Formula & Symmetry & Case & Functional & Lattice contribution to the c-axis thermal conductivity at 300 K from Boltzmann transport theory at the r2SCAN level [W/(m·K)] \\
\hline
cubic Bi$_4$Cu$_3$La$_3$ & I$\bar{4}$3d, no. 220 & temperature: 300 & r²SCAN & 2.19 \\
NdYbHf2Si8C3N11 & P1 & temperature: 300 & r²SCAN & 1.94 \\